DFT-r2SCAN run on HfTiSi in P-62m finished: ε′(633 nm) = -2.2, imaginary part of the dielectric function at 633 nm = 20
DFT-r2SCAN run on rhombohedral La-Mg-Zn-Ga compound LaMg2Zn2Ga2 in R-3m, #166 finished: ε′(633 nm) = 8.4, imaginary part of the dielectric function at 633 nm = 25
DFT-r2SCAN run on orthorhombic nickel gallium arsenide Ni5GaAs2 in Immm, #71 finished: ε′(633 nm) = -7.6, imaginary part of the dielectric function at 633 nm = 16
DFT-r2SCAN run on Mg5Ag2 in Ibam finished: ε′(633 nm) = -25, imaginary part of the dielectric function at 633 nm = 14
DFT-r2SCAN run on tetragonal Ti-Ta-In compound Ti2TaIn in P4/mmm, #123 finished: ε′(633 nm) = 6.6, imaginary part of the dielectric function at 633 nm = 22
r²SCAN+rVV10 run on rhombohedral lanthanum zirconium selenide LaZr4Se8 in R-3m, #166 finished: ε′(633 nm) = 12, imaginary part of the dielectric function at 633 nm = 4.6
DFT-r2SCAN run on BaCdGe in P63/mmc finished: ε′(633 nm) = -1.3, imaginary part of the dielectric function at 633 nm = 17
DFT-r2SCAN run on orthorhombic calcium gold antimonide Ca2Au3Sb in Fmmm, #69 finished: ε′(633 nm) = -0.45, imaginary part of the dielectric function at 633 nm = 16
DFT-r2SCAN run on tetragonal nickel tin silicide Ni5SnSi in P4/mmm, #123 finished: ε′(633 nm) = -10, imaginary part of the dielectric function at 633 nm = 17
r²SCAN+rVV10 run on La4Te3 in I-43d finished: ε′(633 nm) = -7.6, imaginary part of the dielectric function at 633 nm = 6.1
DFT-r2SCAN run on tetragonal yttrium magnesium rhodium silicide Y2MgRh5Si2 in P4/mbm, #127 finished: ε′(633 nm) = -3.9, imaginary part of the dielectric function at 633 nm = 17
DFT-r2SCAN run on monoclinic palladium indium antimonide Pd8InSb2 in C2/m, #12 finished: ε′(633 nm) = -5.8, imaginary part of the dielectric function at 633 nm = 18